DFT results

DFT-HSE06 predicts that BaCa$_2$P$_2$ (P$\bar{3}$m1, #164) has a calculated energy band gap of 2.16 eV.
DFT-HSE06 gives CuNiS$_4$Sb (Imma, #74) a calculated energy band gap of 0.67 eV.
DD-RSH-CAM with spin-orbit coupling gives CuMg2InS4 (I-42m) a calculated energy band gap of 3.34 eV.
DFT-PBEsol gives Cd$_5$Sc$_4$Ti (P4/mmm, #123) (under biaxial strain of -0.5% in the (110) plane) a calculated energy band gap of 0.00 eV.